CsSc2SnTe2 (No. 164), (0001) face by DFT (r2SCAN) → work function 1.18 eV
Y2C electride (R-3m), -0.8% biaxial strain in the (0001) plane by BEEF-vdW → density of states within about 0.2 eV of the Fermi level 0.885 states/eV per atom, mean Fermi velocity 2.191 10⁵ m/s, energy relative to the unstrained cell 1.730 meV/atom, mean in-plane stress, positive in tension -1.500 GPa
Rb2Se3 (010) (Cmc2_1)/SrBi2Ta2O9 (100) (Cmc2_1) heterostructure by r2SCAN+rVV10 with HSE06 band edges → valence offset (film less substrate) 1.57 eV, conduction offset (film less substrate) -0.625 eV
ScAs3S6 (No. 12) by r2SCAN+rVV10 → formation energy -0.60 eV per atom